Calculated properties

PET-MAD-S 1.6 (machine-learned potential) run on C4 Ge1 Pb5 [R3m, no. 160] finished: cell volume (hexagonal axes, 30 atoms) = 637.1 Å³, volume per atom = 21.24 Å³
AM05 run on K1 Nb1 O3 [R-3, no. 148] finished: unit-cell volume (hexagonal axes, 30 atoms) = 457.4 Å³, volume per atom = 15.25 Å³
DFT (PBEsol) run on S1 Se1 Te2 Zn4 [I-42m, no. 121] finished: volume of the conventional unit cell = 386.8 Å³, number of atoms in the cell = 16
PET-OMat-S (machine-learned potential) run on PtNi3SiGe3 [Pm] finished: unit cell volume (8 atoms) = 113.0 Å³
LDA+SOC run on CsVCl6 [R-3m] finished: cell volume V (hexagonal axes, Z = 3) = 623.9 Å³
DFT (r2SCAN) run on Cu1 S2 Sc1 [I-42d, no. 122] finished: cell volume V = 334.5 Å³, number of atoms in the cell = 16
PET-OMat-S (machine-learned potential) run on S phase (MgCuAl2) finished: volume of the conventional unit cell = 264.2 Å³, number of formula units Z = 4
DFT (r2SCAN) run on La3 Ru2 Zn9 [Immm, no. 71] finished: unit cell volume (28 atoms) = 527.0 Å³